r²SCAN run on Ca2RhSn8 intermetallic (P4/mmm) finished: states at the Fermi level = 0.25 per eV per atom
r²SCAN run on CoNiPd intermetallic (I4mm) finished: unscreened plasma energy of free electrons = 6.51 eV, least unscreened plasma energy over polarisations = 5.70 eV, plasmonic quality −ε1/ε2 at 633 nm = 0.78, sunlight absorbed by an opaque piece = 27 %, daylight through a 10 nm film = 21 %, width of hyperbolic range = 0.00 eV
r²SCAN run on Ta4Al2CN (P-3m1) finished: density of states within about 0.2 eV of the Fermi level = 0.251 states/eV per atom
r²SCAN run on Hf3TaV8 intermetallic (P3m1) finished: resistivity times mean free path along worst axis = 30.2 ×10⁻¹⁶ Ω m², spin polarisation of current = 33 %
a dielectric-dependent hybrid + spin-orbit coupling run on PbHf0.5Ge0.5O3/BaHf0.5Ti0.5O3 on NdScO3(001) (remark: this method failed a lab check: barrier for electrons) finished: electron barrier from the first layer into the second = 0.167 eV
r²SCAN run on wurtzite ZnO (P63mc), Al on Zn's site next to a vacancy of Zn finished: binding energy (positive if they attract) (Al_Zn(+1) + v_Zn(0) → Al_Zn–v_Zn(+1)) = 0.41 eV, binding energy (positive if they attract) (Al_Zn(+1) + v_Zn(-1) → Al_Zn–v_Zn(0)) = 0.72 eV, binding energy (positive if they attract) (Al_Zn(+1) + v_Zn(-2) → Al_Zn–v_Zn(-1)) = 1.09 eV
r²SCAN run on niobium nickel telluride NbNi6Te2 (I4mm) finished: theoretical band gap with spin-orbit coupling = 0.00 eV
r²SCAN run on sillenite-type Bi12TiO20(100), terminated by 2 O, with 4 Bi beneath, from the bulk band edges finished: surface electron affinity = 2.77 eV
r²SCAN run on Hf2MnIr intermetallic (Fm-3m) finished: bulk modulus = 203 GPa
r²SCAN+rVV10 run on C12H9ClMnN8 (P-1) finished: field gradient Vzz (Mn) = 2.29 ×10²¹ V/m², field gradient's asymmetry (Mn) = 0.69, quadrupole coupling size (Mn) = 18.3 MHz, highest NQR line (Mn) = 5.09 MHz, field gradient Vzz (Cl) = 34.7 ×10²¹ V/m², field gradient's asymmetry (Cl) = 0.14
r²SCAN+U run on iron indium oxide Fe2InO4 (Cm) finished: electron mass (along b) = 1.1 m_e, electron mass (at 13° from c) = 1.1 m_e, electron mass (at 13° from the normal to the bc plane) = 1.7 m_e
r²SCAN run on spinel ZnIn2O4 (Fd-3m), at 300 K finished: median free path (heat carriers) = 120 nm, median speed (heat carriers) = 2.9 km/s, median lifetime (heat carriers) = 39 ps
r²SCAN run on Y3Pt3InSn2 intermetallic (Amm2) finished: states at the Fermi level per eV per atom of its element (Y 4d) = 0.45, states at the Fermi level per eV per atom of its element (Pt 5d) = 0.13, states at the Fermi level per eV per atom of its element (In 5s) = 0.016, states at the Fermi level per eV per atom of its element (In 5p) = 0.28, states at the Fermi level per eV per atom of its element (Sn 5s) = 0.014, states at the Fermi level per eV per atom of its element (Sn 5p) = 0.29
r²SCAN with HSE06 band edges run on melilite-type dibarium magnesium disilicate, barium vacancy (remark: further charges may be stable) finished: emission width at 300 K (electron capture at charge -1) = 0.78 eV
r²SCAN+rVV10 with HSE06 band edges run on C2/m PaOBr3(001) on R-3m RbSmSe2(10-11) (remark: 4f levels left out) finished: valence offset (film less substrate) = -1.71 eV, conduction offset (film less substrate) = -1.42 eV
r²SCAN run on SrPbCr2O8 (P-3m1) finished: electron effective mass = 2.40 electron masses
r²SCAN+rVV10 run on calcium bismuth oxide Ca7Bi3O2 (Cmmm) finished: exfoliation energy = 36.2 meV/Å², exfoliation energy = 68 meV/atom, layer states at Fermi level = 0.26 per eV per atom, layer work function = 2.23 eV, layer thickness between outermost nuclei = 10.21 Å
r²SCAN+U run on Ni2CoTi3(PO4)6 (P1) finished: elastic constant (C44) = 63.6 GPa, elastic constant (C55) = 62.7 GPa, elastic constant (C66) = 63.1 GPa, elastic constant (C14) = 0.2 GPa, elastic constant (C15) = -3.8 GPa, elastic constant (C16) = -3.5 GPa
r²SCAN run on LaNiCuAl5 intermetallic (Imm2) finished: interband ε2 (0.5 eV) = 31, interband ε2 (0.75 eV) = 22, interband ε2 (1 eV) = 23, interband ε2 (1.25 eV) = 23, interband ε2 (1.5 eV) = 28, interband ε2 (2 eV) = 31
r²SCAN run on scandium magnesium hafnium arsenide Sc2MgHfAs4 (P2/m) finished: interband ε2 (0.5 eV) = 19, interband ε2 (0.75 eV) = 7.7, interband ε2 (1 eV) = 2.6, interband ε2 (1.25 eV) = 11, interband ε2 (1.5 eV) = 15, interband ε2 (2 eV) = 16
r²SCAN+rVV10 run on a-Al-Si-Y-O (cation ratio Al:Si:Y = 50:30:20) (remark: a learned potential made the glass; this method failed its lab check; its conductivities tend to be low) finished: Allen-Feldman thermal conductivity at 300 K = 0.932 W/(m K), thermal diffusivity at 300 K = 0.436 mm²/s
r²SCAN+rVV10 with HSE06 band edges run on film of Im-3m Ta(110) on I41/amd LuVO4(110) (remark: this method failed a lab check: a barrier's change between two metals on one substrate) finished: electron barrier = 0.55 eV, hole barrier = 3.87 eV
r²SCAN+U+rVV10 run on gallium tin fluoride GaSnF7 (P-1) finished: density = 5.12 g/cm³
r²SCAN+rVV10 with HSE06 band edges run on Rb2GeS3 (C2/m), Al on Ge's site, in the growth that favours it most finished: formation energy with Fermi level at valence band top (charge +1) = 0.39 eV, formation energy with Fermi level at valence band top (charge 0) = 1.11 eV, formation energy with Fermi level at valence band top (charge -1) = 2.09 eV
HSE06 run on scandium ruthenium iridium carbide ScRu2IrC (P4/mmm) finished: theoretical band gap = 0.00 eV
r²SCAN + spin-orbit coupling run on YZr2Co9 (R3m) finished: magnetic anisotropy constant = 1.64 MJ/m³, magnetic anisotropy energy = 0.19 meV per magnetic atom, magnetic anisotropy field = 5.1 T, magnetic hardness parameter = 1.79, bound on the energy product = 127 kJ/m³, spin magnetisation = 0.80 T
HSEsol run on Hf3TiSe8 (P2/m), sheet, 2 layers finished: theoretical band gap = 0.73 eV
r²SCAN+rVV10 run on scandium tin telluride Sc2SnTe4 (C2/m) finished: mean on site force constant (Sc) = 90 N/m, mean on site force constant (Sn) = 45 N/m, mean on site force constant (Te) = 78 N/m
r²SCAN run on yttrium iron rhodium germanide Y2Fe3RhGe4 (Ibam) (remark: the magnetic order is undecided) finished: magnetic moment = 0.00 μB per atom
r²SCAN+rVV10 run on UOBr4 (I4/m) finished: electron mass (along c) = 22 m_e
r²SCAN run on KInTe2 (I4/mcm), (100) surface, 8.6 Å film finished: surface energy = 0.19 J/m²
r²SCAN run on Pd3Pt2In (P21/m) finished: interband ε2 (3 eV) = 11, interband ε2 (5 eV) = 5.1